Y5C3P (Cmcm) was studied in r²SCAN (remark: the magnetic order is undecided), where its largest local moment equals 0.11 μB, its saturation magnetic polarisation J_s equals 0.03 T and its absolute DOS spin polarization at E_F equals 12 %.
Ir2FeTa (P4/mmm) was studied in r²SCAN, where its largest local moment equals 2.71 μB, its saturation magnetic polarisation J_s equals 0.00 T, its absolute DOS spin polarization at E_F equals 0.00 % and its energy of the lowest non-ferromagnetic order relative to the ferromagnetic state equals -76 meV per magnetic atom.
Within r2SCAN+rVV10, CrHo2O2S4 (P21/c) (remark: 4f moments left out; the magnetic order is undecided) is found to have a largest local moment of 2.56 μB, a saturation magnetic polarisation J_s of 0.20 T, an absolute DOS spin polarization at E_F of 49 % and an energy of the lowest non-ferromagnetic order relative to the ferromagnetic state of 0.0 meV per magnetic atom.
BeAu5VSb3 (P4/mmm) was studied in r2SCAN+rVV10 (remark: the magnetic order is undecided), where its largest local moment equals 2.12 μB, its saturation magnetic polarisation J_s equals 0.00 T, its absolute DOS spin polarization at E_F equals 0.00 % and its energy of the lowest non-ferromagnetic order relative to the ferromagnetic state equals -1 meV per magnetic atom.
Mn2Pd7Sn3 (I4/mmm) was studied in r²SCAN (remark: the magnetic order is undecided), where its largest local moment equals 4.20 μB, its saturation magnetic polarisation J_s equals 0.54 T, its absolute DOS spin polarization at E_F equals 2 % and its energy of the lowest non-ferromagnetic order relative to the ferromagnetic state equals 0.0 meV per magnetic atom.
Within r²SCAN, ZnCoZr3 (Cmcm) is found to have a largest local moment of 1.18 μB, a saturation magnetic polarisation J_s of 0.15 T, an absolute DOS spin polarization at E_F of 26 % and an energy of the lowest non-ferromagnetic order relative to the ferromagnetic state of 34 meV per magnetic atom.
GeMo2O7 (Pnma) was studied in r2SCAN+rVV10 (remark: the magnetic order is undecided), where its largest local moment equals 0.11 μB, its saturation magnetic polarisation J_s equals 0.04 T and its absolute DOS spin polarization at E_F equals 6 %.
Within r²SCAN, SnCoPrH2 (P63/mmc) (remark: 4f moments left out; the magnetic order is undecided) is found to have a largest local moment of 0.65 μB, a saturation magnetic polarisation J_s of 0.00 T, an absolute DOS spin polarization at E_F of 0.00 % and an energy of the lowest non-ferromagnetic order relative to the ferromagnetic state of -5 meV per magnetic atom.
Pd15FeSe32 (P-1) was studied in r²SCAN (remark: the magnetic order is undecided), where its largest local moment equals 2.34 μB, its saturation magnetic polarisation J_s equals 0.02 T and its energy of the lowest non-ferromagnetic order relative to the ferromagnetic state equals 1 meV per magnetic atom.
Within r²SCAN, tetragonal Heusler SnFeRh2 is found to have a largest local moment of 3.38 μB, a saturation magnetic polarisation J_s of 0.81 T and an absolute DOS spin polarization at E_F of 8 %. In experiments on SnFeRh2 (I4/mmm), the saturation moment per atom is 0.925 μB (tetragonally distorted Heusler, 4.2 K).
BaEuF4 (P21/m) was studied in r²SCAN (remark: the magnetic order is undecided), where its largest local moment equals 6.75 μB, its saturation magnetic polarisation J_s equals 0.84 T and its energy of the lowest non-ferromagnetic order relative to the ferromagnetic state equals 0.0 meV per magnetic atom.
Within r²SCAN, PrCoSb2 (P4/nmm) (remark: 4f moments left out) is found to have a largest local moment of 1.41 μB, a saturation magnetic polarisation J_s of 0.00 T, an absolute DOS spin polarization at E_F of 0.00 % and an energy of the lowest non-ferromagnetic order relative to the ferromagnetic state of -16 meV per magnetic atom.
Within r²SCAN, RuTi2Si (Cm) is found to have a largest local moment of 0.32 μB, a saturation magnetic polarisation J_s of 0.01 T and an absolute DOS spin polarization at E_F of 9 %.
VCu3O5 (P2/m) was studied in r2SCAN+U, where its largest local moment equals 0.89 μB, its saturation magnetic polarisation J_s equals 0.00 T and its absolute DOS spin polarization at E_F equals 0.00 %.
Within GGA-PBEsol, AlBe9Fe6Nb3Sc5 (R3m) (remark: the magnetic order is undecided) is found to have a largest local moment of 0.42 μB, a saturation magnetic polarisation J_s of 0.00 T, an absolute DOS spin polarization at E_F of 0.00 % and an energy of the lowest non-ferromagnetic order relative to the ferromagnetic state of -1 meV per magnetic atom.
Within r2SCAN+U, NiPd2O5 (P21/c) is found to have a largest local moment of 1.62 μB, a saturation magnetic polarisation J_s of 0.00 T and an energy of the lowest non-ferromagnetic order relative to the ferromagnetic state of -13 meV per magnetic atom.